DFT results

monoclinic CaZrSe3 (calcium zirconium selenide) [P2/m]; PET-MAD, harmonic, on a structure that the potential relaxed and DFT didn't; lowest zone-center optical phonon frequency (MLIP, imaginary shown as negative): 9 cm⁻¹; highest zone-centre mode wavenumber from an ML force field neglecting LO/TO splitting: 267 cm⁻¹; MLIP-predicted frequency of the softest cell-doubling mode (negative for an unstable mode): 3 cm⁻¹; wavenumber of the largest imaginary mode from a machine-learned force field (written as negative, 0 if absent): 0 cm⁻¹; maximum phonon frequency (machine-learning potential): 276 cm⁻¹; ⟨ωph⟩ (ML potential): 145 cm⁻¹